{"formula": "rhombohedral NiCoSe₂", "sg": "R3̄m", "xc": "DFT-PBEsol", "lowest optical phonon at the zone centre (negative if imaginary) [cm⁻¹]": 78.19}
{"formula": "rhombohedral NaBiSTe", "sg": "R3m", "xc": "DFT-r2SCAN", "lowest optical phonon at the zone centre (negative if imaginary) [cm⁻¹]": 67.48, "mean electronic relative permittivity": 9.807, "long-wavelength refractive index (mean over directions)": 3.132}
{"formula": "monoclinic W₂SeS₂Te", "sg": "Cm", "case": "under uniaxial strain of +0.5% in the [001] direction", "xc": "r²SCAN+rVV10", "lowest optical phonon at the zone centre (negative if imaginary) [cm⁻¹]": 20.24}
{"formula": "trigonal Cd₅HgSe₄Te₂", "sg": "P3m1", "xc": "Stillinger-Weber (force field)", "lowest optical phonon at the zone centre (negative if imaginary) [cm⁻¹]": 27.91}
{"formula": "stannite Cu₂HgSnTe₄", "case": "[110], [001] shear strain component = +0.75%", "xc": "DFT-r2SCAN", "lowest optical phonon at the zone centre (negative if imaginary) [cm⁻¹]": 36.26}
{"formula": "CaAlNO", "sg": "Pmc21", "xc": "DFT-PBEsol", "lowest optical phonon at the zone centre (negative if imaginary) [cm⁻¹]": 125.7, "mean electronic relative permittivity": 4.280, "long-wavelength refractive index (mean over directions)": 2.069}
{"formula": "tetragonal Hg₅S₂Se₂Te", "sg": "I4̄m2", "xc": "DFT-PBEsol", "remark": "metallic, and in good metals electrons carry most of the heat; the lattice part leaves out scattering by electrons, so may be too high", "lowest optical phonon at the zone centre (negative if imaginary) [cm⁻¹]": 13.43, "mean lattice thermal conductivity at 300 K [W/(m K)]": 0.708, "lattice thermal conductivity across the c axis at 300 K [W/(m K)]": 0.736, "mean lattice thermal conductivity at 300 K with a single isotope of each element [W/(m K)]": 0.710}
{"formula": "monoclinic ordered Mg₀.₅Hg₀.₅O", "sg": "C2/c", "xc": "DFT-r2SCAN", "lowest optical phonon at the zone centre (negative if imaginary) [cm⁻¹]": 40.85}
{"formula": "orthorhombic V₅Pd", "sg": "Cmmm", "case": "in the Nb₅Pd lattice", "xc": "MACE-MPA-0 (machine-learned potential)", "lowest optical phonon at the zone centre (negative if imaginary) [cm⁻¹]": 40.87}
{"formula": "cubic Pt₇Ag", "sg": "Fm3̄m", "xc": "DFT-PBEsol", "lowest optical phonon at the zone centre (negative if imaginary) [cm⁻¹]": 90.78, "electron-phonon coupling constant λ": 0.409, "electrons' mean free path at 300 K [nm]": 6.645}
{"formula": "orthorhombic TaTiN₂", "sg": "Pmc2₁", "xc": "DFT-PBEsol", "lowest optical phonon at the zone centre (negative if imaginary) [cm⁻¹]": 94.31}
{"formula": "orthorhombic Mg₂CuIn", "sg": "Cmmm", "xc": "PET-OMat-S (machine-learned potential)", "lowest optical phonon at the zone centre (negative if imaginary) [cm⁻¹]": -44.33}
{"formula": "tetragonal CaZnGe", "sg": "P4/nmm", "xc": "vdW-DF-cx", "lowest optical phonon at the zone centre (negative if imaginary) [cm⁻¹]": 82.57}
{"formula": "ZnCdSSe", "sg": "Cm", "case": "+1% biaxial strain in the (001) plane", "xc": "DFT-PBEsol", "lowest optical phonon at the zone centre (negative if imaginary) [cm⁻¹]": 41.50}
{"formula": "monoclinic YScGa₂N₄", "sg": "C2/m", "xc": "MACE-MPA-0 (machine-learned potential)", "lowest optical phonon at the zone centre (negative if imaginary) [cm⁻¹]": 85.63}
{"formula": "trigonal ZnO", "sg": "P3m1", "case": "(0001) in-plane biaxial strain of +2.4%, no out-of-plane cell relaxation", "xc": "PET-OMat-S (machine-learned potential)", "lowest optical phonon at the zone centre (negative if imaginary) [cm⁻¹]": 61.23}
{"formula": "rhombohedral MgAl₂TiO₆", "sg": "R3", "xc": "MACE-MPA-0 (machine-learned potential)", "lowest optical phonon at the zone centre (negative if imaginary) [cm⁻¹]": 223.4}
{"formula": "trigonal Ti₆O", "sg": "P3̄1m", "xc": "PET-OMAD-S (machine-learned potential)", "lowest optical phonon at the zone centre (negative if imaginary) [cm⁻¹]": 148.3}
{"formula": "HgSnSe", "sg": "Cmme", "case": "-1% biaxial strain in the (001) plane", "xc": "rVV10", "lowest optical phonon at the zone centre (negative if imaginary) [cm⁻¹]": -35.11}
{"formula": "Ca2La4CoNi3", "sg": "Cm", "xc": "DFT-r2SCAN", "lowest optical phonon at the zone centre (negative if imaginary) [cm⁻¹]": 44.21}
{"formula": "hexagonal CdV₄GaC₂", "sg": "P6̄m2", "xc": "DFT-PBEsol", "lowest optical phonon at the zone centre (negative if imaginary) [cm⁻¹]": 76.38, "resistivity from phonons at 300 K (in the basal plane) [μΩ cm]": 25.27, "resistivity from phonons at 300 K (along c) [μΩ cm]": 98.26, "electron-phonon coupling constant λ": 0.244, "electrons' mean free path at 300 K [nm]": 7.610}
{"formula": "trigonal Zr₂RuN₃", "sg": "P3̄m1", "xc": "DFT-PBEsol", "lowest optical phonon at the zone centre (negative if imaginary) [cm⁻¹]": 141.0}
{"formula": "orthorhombic FeBi₂", "sg": "Pnnm", "xc": "MACE-MPA-0 (machine-learned potential)", "remark": "doubtful: it relaxed to a cell whose proportions differ from the given one's by over 8%", "lowest optical phonon at the zone centre (negative if imaginary) [cm⁻¹]": 55.24}
{"formula": "YPb2", "sg": "Cmcm", "xc": "DFT-r2SCAN", "lowest optical phonon at the zone centre (negative if imaginary) [cm⁻¹]": 33.58}
{"formula": "orthorhombic Sn₂CSi₅", "sg": "Cmm2", "xc": "PET-OMAD-S (machine-learned potential)", "lowest optical phonon at the zone centre (negative if imaginary) [cm⁻¹]": 77.38}
{"formula": "rhombohedral InGa₃AlSb₅", "sg": "R3m", "case": "-2% (0001) biaxial strain", "xc": "PET-OMat-S (machine-learned potential)", "lowest optical phonon at the zone centre (negative if imaginary) [cm⁻¹]": 28.64}
{"formula": "Ga3P2N", "sg": "P3m1", "xc": "DFT-PBEsol", "lowest optical phonon at the zone centre (negative if imaginary) [cm⁻¹]": 70.11}
{"formula": "trigonal NiCu₂", "sg": "P3̄m1", "case": "under uniaxial strain of +0.75% in the [112̄0] direction", "xc": "DFT-PBEsol", "lowest optical phonon at the zone centre (negative if imaginary) [cm⁻¹]": 109.1}
{"formula": "orthorhombic InGa₂NAs₂", "sg": "Imm2", "xc": "DFT-HSE06", "lowest optical phonon at the zone centre (negative if imaginary) [cm⁻¹]": 63.20}
{"formula": "tetragonal Cu₃Sc₃SiSe₈", "sg": "P4̄", "case": "-1.2% (001) biaxial strain", "xc": "DFT-PBEsol", "lowest optical phonon at the zone centre (negative if imaginary) [cm⁻¹]": 21.96}
{"formula": "In2AlPSb2", "sg": "I-4m2", "xc": "PET-OMAD-S (machine-learned potential)", "lowest optical phonon at the zone centre (negative if imaginary) [cm⁻¹]": 48.90}
{"formula": "rhombohedral Sn₂Ge₂SSe₃", "sg": "R3m", "xc": "DFT-r2SCAN", "lowest optical phonon at the zone centre (negative if imaginary) [cm⁻¹]": 38.39}